Calculated properties

Task: estimate the PET-OMat-S (machine-learned potential) result for tetragonal Pd2HfGe2 (I4/mmm, tetragonal).
Answer: volume of the unit cell 170.0 Å³ and number of formula units Z 2

Q: What does r2SCAN meta-GGA give for rhombohedral KMgZn3Bi3 (R3m, rhombohedral)?
A: The unit cell volume (hexagonal axes, 24 atoms) is 703.5 Å³.

Q: What does PET-MAD-S 1.6 (machine-learned potential) give for monoclinic Hf3ZrC2N2 (Pm, monoclinic)?
A: The unit-cell volume (8 atoms) is 97.77 Å³.

Q: What does r2SCAN meta-GGA give for CuAl2Cr3S8 (R3m)?
A: The unit cell volume (hexagonal axes, Z = 3) is 735.8 Å³.

Q: What does r2SCAN meta-GGA give for KMg2F5 (Immm)?
A: The unit cell volume is 183.4 Å³ and the number of atoms in the cell is 16.

Task: estimate the r2SCAN meta-GGA result for Ti2V2Ni (I4/mmm).
Answer: unit cell volume (10 atoms) 139.0 Å³

Q: What does rev-vdW-DF2 give for MnGeCl6 (R3)?
A: The cell volume (hexagonal axes, 24 atoms) is 565.3 Å³ and the volume per atom is 23.55 Å³.

Q: What does DFT (PBEsol) give for monoclinic Sr5SeS3Te (Cm, monoclinic)?
A: The unit cell volume is 582.5 Å³ and the number of formula units Z is 2.

Q: What does HSE06+D3(BJ) give for trigonal AlGa3O4F4 (P3m1, trigonal)?
A: The unit cell volume is 134.4 Å³, the number of formula units Z is 1 and the volume per atom is 11.20 Å³.

Task: estimate the r²SCAN+rVV10 result for rhombohedral Cs3Sc2Br9 (R3m, rhombohedral).
Answer: unit cell volume (hexagonal axes, 42 atoms) 1428 Å³

Task: estimate the r2SCAN meta-GGA result for orthorhombic BaCu3O4 (Cmmm, orthorhombic).
Answer: volume of the unit cell 239.0 Å³ and number of atoms in the cell 16

Task: estimate the r2SCAN meta-GGA result for cubic Pt2Ge (Fm-3m, cubic).
Answer: conventional cell volume 198.4 Å³ and number of atoms in the cell 12

Q: What does BLYP give for orthorhombic Mo2GeSi3 (Amm2, orthorhombic)?
A: The unit cell volume is 178.7 Å³ and the number of formula units Z is 2.

Q: What does PET-MAD-S 1.6+D3(BJ) (machine-learned potential) give for kaolinite H4Al2Si2O9?
A: The conventional cell volume (Z = 1) is 161.7 Å³ and the volume per atom is 9.512 Å³.

Task: estimate the DFT (PBE) result for orthorhombic CrO(OH) (Pmn2_1, orthorhombic).
Answer: unit cell volume 63.44 Å³, number of formula units Z 2 and volume per atom 7.930 Å³

Task: estimate the revTPSS result for Zr4AlN2 (P63/mmc).
Answer: volume of the conventional unit cell 227.9 Å³ and number of atoms in the cell 14